Calculated properties

| Crystal | Symmetry | Case | Method | Remark | Result |
|---|---|---|---|---|---|
| InPt₆Co | No. 123 | - | PBEsol+DMFT | not the ground state | largest lasting magnetic moment of any d shell in the paramagnetic regime 1.655 μ_B; largest unscreened (instantaneous) d-shell local moment 1.914 μ_B; quasiparticle mass enhancement 2.432 |
| NbMoPtAl5 | Pmm2 | - | PBEsol+DMFT | - | largest lasting magnetic moment of any d shell in the paramagnetic regime 0.106 μ_B; largest unscreened (instantaneous) d-shell local moment 1.736 μ_B; quasiparticle mass enhancement 1.085 |
| Nb₆CN₂ | No. 149 | - | PBEsol+DMFT | - | largest lasting magnetic moment of any d shell in the paramagnetic regime 0.070 μ_B; largest unscreened (instantaneous) d-shell local moment 1.682 μ_B; quasiparticle mass enhancement 1.093 |
| NaNbTe2 | P-6m2 | - | PBEsol+DMFT | - | largest lasting magnetic moment of any d shell in the paramagnetic regime 0.000 μ_B; largest unscreened (instantaneous) d-shell local moment 1.772 μ_B |
| Ti₂Si₂MoC₅ | No. 156 | - | PBEsol+DMFT | - | largest lasting magnetic moment of any d shell in the paramagnetic regime 0.269 μ_B; largest unscreened (instantaneous) d-shell local moment 1.767 μ_B; quasiparticle mass enhancement 1.162 |
| Cu₂RhFe | No. 119 | (100) surface plane, film 5.5 angstroms in thickness | PBEsol+DMFT | - | largest lasting magnetic moment of any d shell in the paramagnetic regime 2.858 μ_B; largest unscreened (instantaneous) d-shell local moment 2.974 μ_B |
| Pb₃SnZn₂Rh₈Fe₂ | No. 139 | [001] axis strained uniaxially by -1.6% | PBEsol+DMFT | - | largest lasting magnetic moment of any d shell in the paramagnetic regime 2.898 μ_B; largest unscreened (instantaneous) d-shell local moment 3.012 μ_B |
| CrB₃ | No. 166 | - | PBEsol+DMFT | - | largest lasting magnetic moment of any d shell in the paramagnetic regime 0.063 μ_B; largest unscreened (instantaneous) d-shell local moment 1.847 μ_B; quasiparticle mass enhancement 1.159 |
| PdTeSe | No. 156 | - | PBEsol+DMFT | - | largest lasting magnetic moment of any d shell in the paramagnetic regime 0.034 μ_B; largest unscreened (instantaneous) d-shell local moment 0.876 μ_B; quasiparticle mass enhancement 1.025 |
| VTe₂ | No. 186 | - | PBEsol+DMFT | - | largest lasting magnetic moment of any d shell in the paramagnetic regime 1.178 μ_B; largest unscreened (instantaneous) d-shell local moment 2.190 μ_B; quasiparticle mass enhancement 2.170 |
| HfCo2Au | P4/mmm | - | PBEsol+DMFT | - | largest lasting magnetic moment of any d shell in the paramagnetic regime 0.379 μ_B; largest unscreened (instantaneous) d-shell local moment 1.442 μ_B; quasiparticle mass enhancement 1.729 |
| TiGe₂ | No. 139 | - | PBEsol+DMFT | - | largest lasting magnetic moment of any d shell in the paramagnetic regime 0.206 μ_B; largest unscreened (instantaneous) d-shell local moment 1.648 μ_B; quasiparticle mass enhancement 1.156 |